Simulation summary

1. CuTlCs2Br5 (#36): r2SCAN+U+rVV10 energy above hull 76 meV/atom, density 4.79 g/cm³, formation energy with spin-orbit coupling -1.215 eV/atom
2. Na2Zn2TeO6 (C2/m): DFT (r2SCAN) energy above hull 0.0 meV/atom, cohesive energy 3.82 eV/atom, density 5.03 g/cm³, formation energy with spin-orbit coupling -1.594 eV/atom
3. barentsite (Na7Al(CO3)2(HCO3)2F4): DFT (r2SCAN) energy above hull 0.0 meV/atom, cohesive energy 4.94 eV/atom, density 2.60 g/cm³; vs lab value: density = 2.56 g/cm³ (barentsite, measured specific gravity)
4. RbTaV2O8 (Pnma): DFT (r2SCAN) energy above hull 0.0 meV/atom, cohesive energy 6.13 eV/atom, density 4.35 g/cm³, formation energy with spin-orbit coupling -2.730 eV/atom
5. HfPuLiS4 (#74): DFT (r2SCAN) energy above hull 29 meV/atom, cohesive energy 5.17 eV/atom, density 5.53 g/cm³, formation energy with spin-orbit coupling -1.866 eV/atom
6. Ag2O5S (#12): DFT (r2SCAN) energy above hull 89 meV/atom, cohesive energy 3.64 eV/atom, density 4.64 g/cm³
7. PaLi2RbBr8 (#12): r2SCAN+rVV10 energy above hull 97 meV/atom, cohesive energy 3.53 eV/atom, density 3.62 g/cm³, formation energy with spin-orbit coupling -1.638 eV/atom
8. BaNb8O14 (Pbam): DFT (r2SCAN) energy above hull 0.0 meV/atom, cohesive energy 6.83 eV/atom, density 6.39 g/cm³
9. orthorhombic gadolinium fluoride: DFT (r2SCAN) energy above hull 0.0 meV/atom, cohesive energy 6.08 eV/atom, density 7.08 g/cm³; vs lab value: density = 7.047 g/cm³ (orthorhombic YF3 type, X-ray density, X-ray diffraction)
10. VGaCs2Cl6 (#225): r2SCAN+U+rVV10 energy above hull 126 meV/atom, density 3.50 g/cm³
11. CaTlSeI (#160): r2SCAN+rVV10 energy above hull 79 meV/atom, cohesive energy 3.63 eV/atom, density 5.59 g/cm³, formation energy with spin-orbit coupling -1.410 eV/atom
12. TlAcSe2O6 (#148): DFT (r2SCAN) energy above hull 77 meV/atom, cohesive energy 4.43 eV/atom, density 5.91 g/cm³, formation energy with spin-orbit coupling -1.634 eV/atom